First-principles data

Compound & Space group & Functional & Result \\
\hline
orthorhombic Ag4La3Si4 & Immm & r2SCAN & interband contribution to ε_2 at 3 eV 16; interband contribution to ε_2 at 5 eV 8.2 \\
TeSe & Fm-3m & r2SCAN+rVV10 & interband contribution to ε_2 at 0.5 eV 93; interband contribution to ε_2 at 0.75 eV 25; interband contribution to ε_2 at 1 eV 9.1; interband contribution to ε_2 at 1.25 eV 4.5; interband contribution to ε_2 at 1.5 eV 2.6; interband contribution to ε_2 at 2 eV 1.1 \\
TmNiGa4 & Cmcm & r2SCAN & interband contribution to ε_2 at 3 eV 18; interband contribution to ε_2 at 5 eV 7.9 \\
monoclinic B5Ca2 & C2/c & r2SCAN & interband contribution to ε_2 at 3 eV 5.5; interband contribution to ε_2 at 5 eV 5.2 \\
cubic CrNb & Pm-3m & r2SCAN & interband contribution to ε_2 at 3 eV 29; interband contribution to ε_2 at 5 eV 18 \\
tetragonal AgAu9Cu2 & P4/mmm & r2SCAN & interband contribution to ε_2 at 0.5 eV 74; interband contribution to ε_2 at 0.75 eV 19; interband contribution to ε_2 at 1 eV 7.6; interband contribution to ε_2 at 1.25 eV 3.7; interband contribution to ε_2 at 1.5 eV 1.9; interband contribution to ε_2 at 2 eV 3.7 \\
tetragonal Fe6PtRh & P4/mmm & r2SCAN & interband contribution to ε_2 at 3 eV 16; interband contribution to ε_2 at 5 eV 6.7 \\
cubic Ir2NZr4 & Fd-3m & r2SCAN & interband contribution to ε_2 at 0.5 eV 46; interband contribution to ε_2 at 0.75 eV 43; interband contribution to ε_2 at 1 eV 49; interband contribution to ε_2 at 1.25 eV 26; interband contribution to ε_2 at 1.5 eV 20; interband contribution to ε_2 at 2 eV 19 \\
tetragonal AlGa6Y & P4/mmm & r2SCAN & interband contribution to ε_2 at 3 eV 12; interband contribution to ε_2 at 5 eV 4.2 \\
hexagonal AuP2PdSr2 & P-6m2 & r2SCAN & interband contribution to ε_2 at 0.5 eV 0.27; interband contribution to ε_2 at 0.75 eV 13; interband contribution to ε_2 at 1 eV 17; interband contribution to ε_2 at 1.25 eV 7.1; interband contribution to ε_2 at 1.5 eV 5.9; interband contribution to ε_2 at 2 eV 6.3 \\
orthorhombic CuGe2La & Cmcm & r2SCAN & interband contribution to ε_2 at 3 eV 14; interband contribution to ε_2 at 5 eV 8.5 \\
hexagonal AlO2Pt & P63/mmc & r2SCAN & interband contribution to ε_2 at 3 eV 5.2; interband contribution to ε_2 at 5 eV 1.3 \\
Ba6Pt2Au & P-31m & r2SCAN+rVV10 & interband contribution to ε_2 at 0.5 eV 22; interband contribution to ε_2 at 0.75 eV 19; interband contribution to ε_2 at 1 eV 20; interband contribution to ε_2 at 1.25 eV 19; interband contribution to ε_2 at 1.5 eV 15; interband contribution to ε_2 at 2 eV 7.4 \\
orthorhombic AgCa3Pt2 & Cmmm & r2SCAN & interband contribution to ε_2 at 0.5 eV 22; interband contribution to ε_2 at 0.75 eV 25; interband contribution to ε_2 at 1 eV 31; interband contribution to ε_2 at 1.25 eV 34; interband contribution to ε_2 at 1.5 eV 30; interband contribution to ε_2 at 2 eV 11 \\
orthorhombic Ga8Ni3Rh2 & Cmmm & r2SCAN & interband contribution to ε_2 at 3 eV 11; interband contribution to ε_2 at 5 eV 7.2 \\
tetragonal Ba2GePdRh & P4/nmm & r2SCAN & interband contribution to ε_2 at 3 eV 10; interband contribution to ε_2 at 5 eV 4.6 \\